DFT results

r2SCAN with HSE06 band edges gives interstitial Y in Y6TeO12 [R-3] (in the growth that favours it most) (remark: further charges may be stable) a defect formation energy ΔH_D,q (q = +3, E_F = E_V) of -2.32 eV, a defect formation energy ΔH_D,q (q = +2, E_F = E_V) of 0.72 eV and a defect formation energy ΔH_D,q (q = +1, E_F = E_V) of 2.60 eV. r2SCAN with HSE06 band edges predicts that a F dopant on an O site (F_O) in weberite-type O₇TaY₃ [C222₁] (8c site at fractional coordinates (0.18, 0.37, 0.54), growth optimized for forming this defect) has a defect formation energy ΔH_D,q (q = +1, E_F = E_V) of -3.27 eV, a defect formation energy ΔH_D,q (q = 0, E_F = E_V) of 0.64 eV and a defect formation energy ΔH_D,q (q = -1, E_F = E_V) of 4.61 eV. r2SCAN with HSE06 band edges gives a Cu interstitial defect (Cuᵢ) in K₃N₁₁P₆ [P4₁32] (host decomposition products as atomic reservoirs) a defect formation energy ΔH_D,q (q = +1, E_F = E_V) of -0.49 eV and a defect formation energy ΔH_D,q (q = 0, E_F = E_V) of 3.75 eV. r2SCAN with HSE06 band edges predicts that Cl on S's site in Ag8GeS6 [Pna21] (site 4a at 0.12 0.27 -0.01, in the growth that favours it most) has a defect formation energy ΔH_D,q (q = +1, E_F = E_V) of -0.43 eV, a defect formation energy ΔH_D,q (q = 0, E_F = E_V) of 1.09 eV and a defect formation energy ΔH_D,q (q = -1, E_F = E_V) of 3.20 eV. r2SCAN+rVV10 with HSE06 band edges predicts that Co on In's site in Ba2BiInS5 [Cmc21] (in the growth that favours it most) (remark: further charges may be stable) has a defect formation energy ΔH_D,q (q = +2, E_F = E_V) of 0.54 eV, a defect formation energy ΔH_D,q (q = +1, E_F = E_V) of 0.44 eV, a defect formation energy ΔH_D,q (q = 0, E_F = E_V) of 0.63 eV, a defect formation energy ΔH_D,q (q = -1, E_F = E_V) of 1.41 eV and a defect formation energy ΔH_D,q (q = -2, E_F = E_V) of 4.00 eV. r2SCAN with HSE06 band edges predicts that a Ga-on-Zn antisite defect (Ga_Zn) in Ga₃N₃OZn [P1] (1a site (0.49, 0.5, 0.5), in equilibrium with the host's decomposition products) has a defect formation energy ΔH_D,q (q = +1, E_F = E_V) of -2.16 eV and a defect formation energy ΔH_D,q (q = 0, E_F = E_V) of 0.42 eV. r2SCAN with HSE06 band edges predicts that a H interstitial defect (Hᵢ) in ordered Ga₀.₈₇₅Al₀.₁₂₅P [F4̄3m] (at the allowed chemical potentials that minimize its formation energy) has a defect formation energy ΔH_D,q (q = +1, E_F = E_V) of 1.06 eV and a defect formation energy ΔH_D,q (q = -1, E_F = E_V) of 3.48 eV. r2SCAN+rVV10 with HSE06 band edges gives Te vacancy in Ba2YGaTe5 [Cmc21] (site 4a at 0 0.5 0.92, in the growth that favours it most) (remark: further charges may be stable) a defect formation energy ΔH_D,q (q = +2, E_F = E_V) of 0.46 eV, a defect formation energy ΔH_D,q (q = +1, E_F = E_V) of 0.95 eV and a defect formation energy ΔH_D,q (q = 0, E_F = E_V) of 1.17 eV. r2SCAN with HSE06 band edges predicts that interstitial H in SrGa2O4 [P21] (in the growth that favours it most) has a defect formation energy ΔH_D,q (q = +1, E_F = E_V) of -2.25 eV and a defect formation energy ΔH_D,q (q = -1, E_F = E_V) of 5.69 eV. r2SCAN with HSE06 band edges predicts that a H interstitial defect (Hᵢ) in brannerite-type magnesium metavanadate (at the allowed chemical potentials that minimize its formation energy) has a defect formation energy ΔH_D,q (q = +1, E_F = E_V) of -2.22 eV and a defect formation energy ΔH_D,q (q = 0, E_F = E_V) of 0.47 eV. r2SCAN with HSE06 band edges gives an Al dopant on a Zn site (Al_Zn) in calcium zinc oxysulfide (CaZnOS) [P6₃mc] (at the allowed chemical potentials that minimize its formation energy) (remark: further charges may be stable) a defect formation energy ΔH_D,q (q = +1, E_F = E_V) of -0.34 eV and a defect formation energy ΔH_D,q (q = -1, E_F = E_V) of 7.45 eV. r2SCAN with HSE06 band edges predicts that Ba on K's site in K4Nb8SiO18(PO4)4 [P-4m2] (site 1a at 0 0 0, in the growth that favours it most) (remark: further charges may be stable; By its imaginary polar vibration the perfect crystal would distort at 0 K, and these numbers are for the undistorted form) has a defect formation energy ΔH_D,q (q = +1, E_F = E_V) of -2.81 eV. r2SCAN with HSE06 band edges gives an O-site vacancy (V_O) in Li₂O₄Rb₂Si [P1̄] (2i, frac. coords. 0.23 0.21 0.9, growth conditions minimizing the defect's E_form) (remark: further charges may be stable) a defect formation energy ΔH_D,q (q = +2, E_F = E_V) of -4.27 eV, a defect formation energy ΔH_D,q (q = +1, E_F = E_V) of -1.96 eV and a defect formation energy ΔH_D,q (q = 0, E_F = E_V) of 1.02 eV. r2SCAN with HSE06 band edges predicts that a C dopant on a P site (C_P) in zinc tetraphosphide (ZnP₄) [P4₁2₁2] (8b site (0.07, 0.68, 0.8), under growth conditions most favorable to the defect) (remark: further charges may be stable) has a defect formation energy ΔH_D,q (q = 0, E_F = E_V) of 1.88 eV and a defect formation energy ΔH_D,q (q = -1, E_F = E_V) of 2.43 eV. r2SCAN with HSE06 band edges gives a Cl dopant on an O site (Cl_O) in molybdenum(VI) oxide (MoO₃) [P6₃/m] (Wyckoff position 6h (0.01, 0.28, 0.25), chemical potentials set by the host's decomposition phases) (remark: further charges may be stable) a defect formation energy ΔH_D,q (q = +1, E_F = E_V) of -0.58 eV and a defect formation energy ΔH_D,q (q = 0, E_F = E_V) of 2.22 eV. r2SCAN+rVV10 with HSE06 band edges gives a Mg dopant on an Al site (Mg_Al) in AlSe₅Sr₂Tb [Cmc2₁] (at the allowed chemical potentials that minimize its formation energy) a defect formation energy ΔH_D,q (q = +1, E_F = E_V) of 0.43 eV, a defect formation energy ΔH_D,q (q = 0, E_F = E_V) of 0.75 eV and a defect formation energy ΔH_D,q (q = -1, E_F = E_V) of 1.31 eV. r2SCAN+rVV10 with HSE06 band edges predicts that a Mn dopant on a Ca site (Mn_Ca) in ordered Sr₀.₅Ca₀.₅Se [P4/nmm] (at the allowed chemical potentials that minimize its formation energy) has a defect formation energy ΔH_D,q (q = -1, E_F = E_V) of 4.06 eV. r2SCAN+rVV10 with HSE06 band edges gives interstitial S in Bi2OS2 [P4/nmm] (in the growth that favours it most) a defect formation energy ΔH_D,q (q = 0, E_F = E_V) of 1.79 eV and a defect formation energy ΔH_D,q (q = -2, E_F = E_V) of 4.53 eV. r2SCAN+rVV10 with HSE06 band edges gives Hg vacancy in Hg3CdS4 [Pmn21] (site 2a at 0 0.17 0, in the growth that favours it most) (remark: further charges may be stable) a defect formation energy ΔH_D,q (q = +4, E_F = E_V) of 0.50 eV, a defect formation energy ΔH_D,q (q = +3, E_F = E_V) of 0.70 eV, a defect formation energy ΔH_D,q (q = +2, E_F = E_V) of 0.62 eV, a defect formation energy ΔH_D,q (q = +1, E_F = E_V) of 1.32 eV, a defect formation energy ΔH_D,q (q = 0, E_F = E_V) of 1.57 eV and a defect formation energy ΔH_D,q (q = -2, E_F = E_V) of 2.79 eV. r2SCAN with HSE06 band edges predicts that a Sn dopant on a Ga site (Sn_Ga) in gallium nitride (GaN) (at the allowed chemical potentials that minimize its formation energy) (remark: further charges may be stable) has a defect formation energy ΔH_D,q (q = +1, E_F = E_V) of -0.29 eV and a defect formation energy ΔH_D,q (q = 0, E_F = E_V) of 2.88 eV. r2SCAN with HSE06 band edges gives Sm on Ti's site in Ti3GeO8 [C222] (site 4k at 0.25 0.25 0.75, in the growth that favours it most) a defect formation energy ΔH_D,q (q = +1, E_F = E_V) of 3.92 eV, a defect formation energy ΔH_D,q (q = 0, E_F = E_V) of 3.89 eV and a defect formation energy ΔH_D,q (q = -1, E_F = E_V) of 5.05 eV. r2SCAN+rVV10 with HSE06 band edges predicts that K on Ba's site in BaZnSnS4 [Fdd2] (site 8a at 0 0 0.5, in the growth that favours it most) (remark: further charges may be stable) has a defect formation energy ΔH_D,q (q = 0, E_F = E_V) of 1.29 eV and a defect formation energy ΔH_D,q (q = -1, E_F = E_V) of 1.89 eV. r2SCAN with HSE06 band edges predicts that interstitial H in BiGaTeO6 [P312] (in the growth that favours it most) has a defect formation energy ΔH_D,q (q = +1, E_F = E_V) of -1.12 eV, a defect formation energy ΔH_D,q (q = 0, E_F = E_V) of 1.66 eV and a defect formation energy ΔH_D,q (q = -1, E_F = E_V) of 3.77 eV. r2SCAN+rVV10 with HSE06 band edges predicts that a N dopant on a Te site (N_Te) in CdCsHoTe₃ [Cmcm] (8f (0, 0.38, 0.54), growth conditions giving the lowest defect formation energy) has a defect formation energy ΔH_D,q (q = +1, E_F = E_V) of 2.32 eV and a defect formation energy ΔH_D,q (q = -1, E_F = E_V) of 2.90 eV.